Calculated properties

r²SCAN predicts that larsenite (PbZnSiO4) has an occupation n_3p per Si atom of 0.9, a band center ε_3p − E_VBM of occupied Si states of -4.32 eV, an occupation n_2p per O atom of 5.2 and a band center ε_2p − E_VBM of occupied O states of -2.86 eV.
r²SCAN gives GdNiCuSi2 (space group I-4m2, tetragonal) an occupation n_5d per Gd atom of 2.4, a barycentre of the filled part of the Gd 5d band referenced to the Fermi energy of -2.91 eV, an occupation n_4f per Gd atom of 7.0, a barycentre of the filled part of the Gd 4f band referenced to the Fermi energy of -4.97 eV, an occupation n_3d per Ni atom of 8.9 and a barycentre of the filled part of the Ni 3d band referenced to the Fermi energy of -2.08 eV.
r²SCAN predicts that Zr3Ni5 (space group Cmcm, orthorhombic) has an occupation n_4d per Zr atom of 3.1, a barycentre of the filled part of the Zr 4d band referenced to the Fermi energy of -2.51 eV, an occupation n_3d per Ni atom of 8.8 and a barycentre of the filled part of the Ni 3d band referenced to the Fermi energy of -2.28 eV.
r²SCAN+rVV10 predicts that Ag3IrI2Cl6 (space group C2/m) has an occupation n_3p per Cl atom of 5.4 and a barycentre of the filled part of the Cl 3p band referenced to the Fermi energy of -3.24 eV.
r²SCAN+rVV10 predicts that Ga2SbAs (space group I-42d) has an occupation n_4s per Ga atom of 1.1, a band center ε_4s − E_VBM of occupied Ga states of -7.02 eV, an occupation n_4p per Ga atom of 1.9, an occupation n_5s per Sb atom of 1.4, a band center ε_5s − E_VBM of occupied Sb states of -9.51 eV and an occupation n_5p per Sb atom of 3.4.
r²SCAN predicts that BeSnN2 (space group Pna21, orthorhombic) has an occupation n_5s per Sn atom of 0.9, a band center ε_5s − E_VBM of occupied Sn states of -7.62 eV, an occupation n_5p per Sn atom of 1.1, a band center ε_5p − E_VBM of occupied Sn states of -3.38 eV, an occupation n_2p per N atom of 4.2 and a band center ε_2p − E_VBM of occupied N states of -2.79 eV.
r²SCAN+rVV10 gives C10H5ClF2N2OS (space group P-1) an occupation n_2p per C atom of 2.5, a band center ε_2p − E_VBM of occupied C states of -5.60 eV, an occupation n_1s per H atom of 0.6, a band center ε_1s − E_VBM of occupied H states of -6.85 eV, an occupation n_2p per O atom of 4.6 and a band center ε_2p − E_VBM of occupied O states of -3.73 eV.
r²SCAN+U gives KFe3(SO4)2(OH)6 (space group R-3m, rhombohedral) an occupation n_3p per K atom of 6.0, a band center ε_3p − E_VBM of occupied K states of -11.18 eV, an occupation n_3d per Fe atom of 5.6, a band center ε_3d − E_VBM of occupied Fe states of -6.10 eV, an occupation n_1s per H atom of 0.3 and a band center ε_1s − E_VBM of occupied H states of -6.30 eV.
r²SCAN gives ScTiGa2 (space group P4/mmm, tetragonal) an occupation n_4p per Ga atom of 2.4 and a barycentre of the filled part of the Ga 4p band referenced to the Fermi energy of -2.91 eV.
r²SCAN gives Ti4Ta2C3S3 (space group C2/c, monoclinic) an occupation n_3d per Ti atom of 2.9, a barycentre of the filled part of the Ti 3d band referenced to the Fermi energy of -3.33 eV, an occupation n_5d per Ta atom of 3.9, a barycentre of the filled part of the Ta 5d band referenced to the Fermi energy of -4.40 eV, an occupation n_2p per C atom of 3.4 and a barycentre of the filled part of the C 2p band referenced to the Fermi energy of -4.38 eV.
r²SCAN predicts that Au4InP10 (space group R3m, rhombohedral) has an occupation n_3p per P atom of 3.5 and a barycentre of the filled part of the P 3p band referenced to the Fermi energy of -4.52 eV.
r²SCAN gives Y2Ir4ZnSn3 (space group P-4m2, tetragonal) an occupation n_5s per Sn atom of 1.3, a barycentre of the filled part of the Sn 5s band referenced to the Fermi energy of -8.44 eV, an occupation n_5p per Sn atom of 2.9 and a barycentre of the filled part of the Sn 5p band referenced to the Fermi energy of -3.80 eV.
r²SCAN gives Rb8Au5Cl (space group I-4, tetragonal) an occupation n_4p per Rb atom of 6.0, a barycentre of the filled part of the Rb 4p band referenced to the Fermi energy of -13.24 eV, an occupation n_5d per Au atom of 9.9, a barycentre of the filled part of the Au 5d band referenced to the Fermi energy of -4.26 eV, an occupation n_3p per Cl atom of 5.8 and a barycentre of the filled part of the Cl 3p band referenced to the Fermi energy of -5.27 eV.
r²SCAN gives Ba3(SeO3)2I2 (space group C2/c, monoclinic) an occupation n_5p per Ba atom of 5.9, a band center ε_5p − E_VBM of occupied Ba states of -11.17 eV, an occupation n_4p per Se atom of 2.1, a band center ε_4p − E_VBM of occupied Se states of -4.82 eV, an occupation n_5p per I atom of 5.7 and a band center ε_5p − E_VBM of occupied I states of -0.90 eV.
r²SCAN gives Y2PdPt3Al4 (space group P-4m2, tetragonal) an occupation n_3p per Al atom of 2.2 and a barycentre of the filled part of the Al 3p band referenced to the Fermi energy of -3.35 eV.
r²SCAN predicts that Sc4Pt2AgAu (space group R-3m, rhombohedral) has an occupation n_5d per Au atom of 9.6 and a barycentre of the filled part of the Au 5d band referenced to the Fermi energy of -5.46 eV.
r²SCAN+U predicts that Ba2Cu3O4F2 (space group I4/mmm, tetragonal) has an occupation n_2p per F atom of 5.7 and a band center ε_2p − E_VBM of occupied F states of -4.47 eV.
r²SCAN+rVV10 predicts that C18H36N8O8S2 (space group P-1) has an occupation n_2p per C atom of 2.5, a band center ε_2p − E_VBM of occupied C states of -4.88 eV, an occupation n_1s per H atom of 0.6, a band center ε_1s − E_VBM of occupied H states of -5.80 eV, an occupation n_2p per O atom of 4.7 and a band center ε_2p − E_VBM of occupied O states of -3.49 eV.
r²SCAN gives YIr2GaB (space group Cmcm) an occupation n_4d per Y atom of 1.9, a barycentre of the filled part of the Y 4d band referenced to the Fermi energy of -2.92 eV, an occupation n_5d per Ir atom of 7.9, a barycentre of the filled part of the Ir 5d band referenced to the Fermi energy of -3.22 eV, an occupation n_4s per Ga atom of 1.2 and a barycentre of the filled part of the Ga 4s band referenced to the Fermi energy of -7.43 eV.
r²SCAN predicts that BaGa2O4 (space group Cmc21, orthorhombic) has an occupation n_5p per Ba atom of 5.9, a band center ε_5p − E_VBM of occupied Ba states of -10.02 eV, an occupation n_4s per Ga atom of 0.5, a band center ε_4s − E_VBM of occupied Ga states of -5.00 eV, an occupation n_4p per Ga atom of 0.8 and a band center ε_4p − E_VBM of occupied Ga states of -2.88 eV.
r²SCAN predicts that wurtzstannite Cu2ZnGeS4 has an occupation n_3d per Cu atom of 9.8, a band center ε_3d − E_VBM of occupied Cu states of -1.96 eV, an occupation n_3d per Zn atom of 10, a band center ε_3d − E_VBM of occupied Zn states of -7.51 eV, an occupation n_4s per Ge atom of 1.2 and a band center ε_4s − E_VBM of occupied Ge states of -11.08 eV.
r²SCAN predicts that Mg2Rh3P (space group R-3m, rhombohedral) has an occupation n_4d per Rh atom of 8.5, a barycentre of the filled part of the Rh 4d band referenced to the Fermi energy of -2.53 eV, an occupation n_3p per P atom of 3.6 and a barycentre of the filled part of the P 3p band referenced to the Fermi energy of -5.13 eV.
r²SCAN gives Y2Co17H3 (space group R-3m, rhombohedral) an occupation n_4d per Y atom of 2.3, a barycentre of the filled part of the Y 4d band referenced to the Fermi energy of -3.03 eV, an occupation n_3d per Co atom of 7.8, a barycentre of the filled part of the Co 3d band referenced to the Fermi energy of -2.75 eV, an occupation n_1s per H atom of 1.2 and a barycentre of the filled part of the H 1s band referenced to the Fermi energy of -7.49 eV.
r²SCAN gives Hf3C2As (space group P63/mmc, hexagonal) an occupation n_5d per Hf atom of 2.9, an occupation n_2p per C atom of 3.4, a barycentre of the filled part of the C 2p band referenced to the Fermi energy of -3.39 eV, an occupation n_4s per As atom of 1.5, a barycentre of the filled part of the As 4s band referenced to the Fermi energy of -11.34 eV and an occupation n_4p per As atom of 3.7.